With r²SCAN+rVV10, we obtain for GeSi2 (space group I41/amd, no. 141) a unit-cell volume (Z = 4) of 249.4 Å³.